Calculated properties

| compound | space group | method | unit-cell volume [Å³] | number of atoms in the cell |
|---|---|---|---|---|
| CuPbTe₂ | P4/nmm, No. 129 | r²SCAN | 234.3 | 8 |